First-principles data

At the r2SCAN with HSE06 band edges level, substitutional arsenic on the sulfur site in hexaindium heptasulfide (P2_1/m) (Wyckoff position 2e (0.24, 0.25, 0.23), at the chemical potential limit most favorable to the defect) shows a formation energy at the VBM for charge state -1 of 0.92 eV.